When GaCu2CaS4 (I-42m, #121) is calculated with DFT (r2SCAN), the volume per atom is 18.8 Å³/atom.